Compound & Symmetry & Functional & Result \\
\hline
O3 Rb3 Sc1 & C2/m & r2SCAN & mean Bader basin volume (Rb) 26.7 Å³; mean Bader basin volume (Sc) 10.3 Å³; mean Bader basin volume (O) 20.6 Å³ \\
Co5 Fe7 Y1 & Imm2 & r2SCAN & mean Bader basin volume (Y) 14.2 Å³; mean Bader basin volume (Fe) 12.5 Å³; mean Bader basin volume (Co) 12.9 Å³ \\